DFT-r2SCAN run on BeGeAsP in I212121, at 600 K finished: phonon frequency below which 50% of the heat is carried for a grain size of 100 nm = 85 cm^-1, phonon frequency below which 90% of the heat is carried for a grain size of 100 nm = 154 cm^-1